Within DFT (PBE), HoRhPb [No. 189] is found to have a unit cell volume (9 atoms) of 197.6 Å³ and a volume per atom of 21.96 Å³.
Mg2CdZn2O5 [I-4m2] was studied in DFT (PBEsol), where its cell volume equals 252.8 Å³, its number of formula units Z equals 2 and its volume per atom equals 12.64 Å³.
Ba<sub>2</sub>Co<sub>2</sub>O<sub>5</sub> [No. 32] was studied in r2SCAN+U, where its unit cell volume equals 290.3 Å³ and its number of atoms in the cell equals 18.
La2MoO6 [P31m] was studied in r2SCAN meta-GGA, where its unit cell volume (Z = 1) equals 155.2 Å³.
ZrTi<sub>7</sub>Nb<sub>8</sub>Sb<sub>8</sub>O<sub>48</sub> [No. 1] was studied in r2SCANh, where its volume of the unit cell equals 888.5 Å³ and its number of formula units Z equals 1.
TiTa [No. 221] was studied in rev-vdW-DF2, where its unit cell volume (2 atoms) equals 34.47 Å³.
Within r2SCAN meta-GGA, Ti<sub>3</sub>Ir<sub>3</sub>Al<sub>2</sub> [No. 123] is found to have a unit-cell volume (8 atoms) of 119.0 Å³.
CdZnO<sub>2</sub> [No. 65] was studied in MACE-MPA-0 (machine-learned potential), where its cell volume V equals 245.2 Å³ and its number of formula units Z equals 4.